Calculated properties

formula	symmetry	system	functional	result
high-temperature Ba3Y(BO3)3	-	at 300 K	DFT-r2SCAN	size of cubic forces relative to harmonic forces in per cent for classical thermal motion 14; percent 4-phonon contribution to τ⁻¹ of heat-carrying phonons 8; percentage of κ_lat carried by phonon coherences 20
tetragonal FeNiAl2	P4/mmm	-	DFT-r2SCAN	free-carrier plasma energy without interband screening 3.58 eV; smallest principal Drude plasma energy ħω_p 2.63 eV; lowest plasmon energy 19.90 eV; −Re(ε)/Im(ε) at a wavelength of 633 nm 0.06; αs (opaque sample) 47 %; VLT (10 nm film) 31 %